At the HSE06 + SOC level, CaIn4Rh (space group Pmma, no. 51) shows a Seebeck coefficient along a at zero doping and T = 300 K of 0 μV/K, a Seebeck coefficient along a at zero doping and T = 600 K of -1 μV/K, a Seebeck coefficient along a at zero doping and T = 900 K of -1 μV/K, a Seebeck coefficient along b at zero doping and T = 300 K of 2 μV/K, a Seebeck coefficient along b at zero doping and T = 600 K of 3 μV/K and a Seebeck coefficient along b at zero doping and T = 900 K of 5 μV/K.
According to r2SCAN with HSE06 band edges, a Zn monovacancy in P2S8Zn3 (space group P-4n2, no. 118) (position 2a, x/a = 0, y/b = 0, z/c = 0) (remark: further charges may be stable) has a no. of unpaired e⁻ (charge 0) of 0.00, a no. of unpaired e⁻ (charge -1) of 1 and a no. of unpaired e⁻ (charge -2) of 0.00.
According to r2SCAN with HSE06 band edges, an IrRu gate on amorphous SiO2 (remark: a learned potential made the glass; doubtful) has a hole injection barrier of 4.675 eV.
According to r2SCAN+U, Cr4F24NbZr3 (space group Pm, no. 6) (remark: has imaginary modes; without LO-TO splitting) has a highest phonon wavenumber at q = 0 (without LO–TO splitting) of 644 cm⁻¹.
According to r²SCAN, Wadsley–Roth Nb9O25P (space group I-4, no. 82) has a me* (DOS) of 4.4 m_0, an effective conduction band density of states (300 K) of 2.3e+20 cm^-3, an energy separation to the next conduction band of 0.00 eV, a hole mass of 3.5 m_0, a hole DOS effective mass of 4.3 m_0 and an effective valence band density of states (300 K) of 2.2e+20 cm^-3.
At the r2SCAN+rVV10 level, C9H14CdN3NaO10 (space group P-1) shows a G-modulus of 10.4 GPa, a Young's modulus of 27.8 GPa, a Poisson ratio of 0.33, a density of 2.21 g/cm³, a bulk modulus B of 19.8 GPa and a universal anisotropy of 3.7.
According to r²SCAN, RuSe2 (space group Pa-3, no. 205) (600 K) has a phonon frequency below which 50% of the heat is carried of 104 cm⁻¹ and a phonon frequency below which 90% of the heat is carried of 188 cm⁻¹.
At the r²SCAN level, AgCu3 (space group P4/mmm, no. 123) shows a dimensionless electron–phonon coupling (EPC) strength λ of 0.16, a percentage of the electron-phonon coupling constant λ from the three lowest branches of 44 %, a Tc of 0.00 K, an anisotropic superconducting transition temperature of 0.00 K, a γ (with electron-phonon mass enhancement) of 3.0 mJ/(K² mol of formula units) and a sum of the spin-up and spin-down DOS at the Fermi energy of 0.28 per eV per atom.
According to r²SCAN, Ga4In5 (space group C2/m, no. 12) has an atomic volume of 23.3 Å³ per atom.
At the r2SCAN+rVV10 level, Ti(0001) grown on La2O2S(0001) (remark: this method failed a lab check: work of separation) shows a work of separation (WoS) of 2.32 J m⁻².
According to MACE-MPA-0 (machine-learned potential), Co6NiPt (space group P-6m2, no. 187) has a second-order elastic constant C44 of 81.01 GPa, a Poisson's ratio (Voigt–Reuss–Hill average) of 0.302, a polycrystalline P-wave velocity of 5.724 km s⁻¹, a polycrystalline transverse sound velocity of 3.050 km s⁻¹ and a θD from the mean sound velocity of 448.1 K.
According to r²SCAN, Mg5Tl2 (space group Ibam, no. 72) (remark: metallic, and in good metals electrons carry most of the heat) has a B/G ratio of 2.22, a longitudinal speed of sound of 3.56 km s⁻¹, a shear wave velocity of 1.89 km s⁻¹, a vm of 2.11 km s⁻¹, a characteristic Debye temperature Θ of 221 K and a glass limit of κ_lat of 0.51 W m-1 K-1. Experimentally, it has a Debye temperature of 125 K (orthorhombic, resistivity).
According to r2SCAN+rVV10, Cu2HgGeS4(110) grown on Ca2Si(011) has a work of separation (WoS) of 2.11 J m⁻², a smallest cross-interface atomic separation of 2.27 Å and an interface dipole barrier of 2.91 eV.
According to r²SCAN, Au2PdSn6 (space group C2/m, no. 12) has a Re εr at 633 nm wavelength of -8.8 and an imaginary permittivity ε″ at 633 nm of 31.
According to r²SCAN, Ba2SrCaTe4 (space group P2/m) has an atomic volume of 39.5 Å³ per atom.
According to r2SCAN+rVV10, Na2PuSn3Se6 (space group C2/m) has a magnetization M of 0.00 Bohr magnetons per atom.
At the r²SCAN level, Cu3GeSc3Si2 (space group P-62m, no. 189) shows a highest phonon energy ħω_max of 48 meV.
At the r2SCAN + SOC level, n-type carriers in AgBaLaS2Te (space group Cmcm, no. 63) shows a maximum power factor per unit relaxation time (PF/τ) at 300 K of 5.5 ×10¹⁰ W/(m K² s), a maximum power factor per unit relaxation time (PF/τ) at 600 K of 14 ×10¹⁰ W/(m K² s) and a maximum power factor per unit relaxation time (PF/τ) at 900 K of 22 ×10¹⁰ W/(m K² s).
At the MACE-MPA-0 (machine-learned potential) level, Al2Co4NiPt (space group Cmmm, no. 65) (remark: without LO-TO splitting) shows a highest phonon wavenumber at q = 0 (without LO–TO splitting) of 329 cm⁻¹.
According to r²SCAN, GeO5Sc2 (space group C2/c, no. 15) (elements: metals) has a minimum site-exchange energy of two unlike atoms of 0.92 eV.
According to r²SCAN, Al-site Ge complexed with an O monovacancy in alpha-Al2O3 (space group R-3c, no. 167) (remark: Ge_Al–v_O(-3) can rearrange into a lower defect; Ge_Al–v_O can rearrange into a lower defect; some electrons of Ge_Al(-3) may be the host's own) has a complex binding energy for Ge_Al′′′ + V_O^× ⇌ (Ge_Al-V_O)′′′ (positive means attraction) of 3.47 eV.
According to r2SCAN+U, Co6F7O5 (space group P1, no. 1) has a logarithmic volume derivative of the magnetic moment of 0.43 and a bulk modulus B of 149 GPa.
At the r²SCAN level, diffusion of interstitial Au in AlN (1+ charge state) (remark: this method missed its lab check) shows a hopping barrier within the (0 0 1) plane of 1.15 eV.
According to r²SCAN, Ce3ZnAlS7 (space group P63) (at 600 K) has a lattice thermal conductivity (kL) of 0.92 W m-1 K-1, a κ_lat without phonon-isotope scattering of 0.93 W m-1 K-1, a lattice thermal conductivity at a grain size of 100 nm of 0.79 W m-1 K-1, a phonon thermal diffusivity of 0.52 mm²/s, a CV per unit volume of 1.77 MJ/(m³ K) and a heat-capacity-weighted anharmonic phonon linewidth as a percentage of frequency of 4.5.
According to r2SCAN+rVV10, Br6H8N2Os (space group I4/mmm, no. 139) has a magnitude of ms(Os) with SOC of 1.08 μB.
At the r²SCAN level, Mg3Zn2As4 (space group C2/m) shows a ħω_p (intraband, unscreened) of 2.02 eV, a minimum Drude plasma frequency over polarization directions of 1.55 eV, a lowest plasmon energy ħω_pl of 15.81 eV, a solar energy absorption of an opaque layer of 66 %, a visible light transmittance of a 10 nm film of 44 % and a spectral width of the indefinite-permittivity range of 0.04 eV.
According to r²SCAN, Pd2RhTi (space group P4/mmm, no. 123) has an Im ε_inter at ħω = 3 eV of 26 and an Im ε_inter at ħω = 5 eV of 6.0.
At the r²SCAN level, CrTaW4 (space group P4/mmm, no. 123) shows an Im ε_inter at ħω = 3 eV of 20 and an Im ε_inter at ħω = 5 eV of 22.
At the r²SCAN level, PaCo6Si4 (space group P-6m2) shows a ρλ product along the least favorable axis of 41.6 ×10⁻¹⁶ Ω m².
At the r²SCAN level, C2DyW (space group Pnma, no. 62) shows a Fermi-level density of states g(EF) in the presence of SOC of 0.29 per eV per atom.
At the r2SCAN+rVV10 level, HgP (space group R-3m, no. 166) shows an enthalpy of formation of 0.03 eV/atom.
At the PET-MAD-S 1.6+D3(BJ) (machine-learned potential) level, Al2TeSe (space group P63mc) shows a second-order elastic constant C44 of 8.22 GPa and a Poisson's ratio (Voigt–Reuss–Hill average) of 0.238.